First-principles data

[PET-OMat-S (machine-learned potential)] K2PbF6 (Fm-3m): unit cell volume (Z = 4) = 684.5 Å³, volume per atom = 19.01 Å³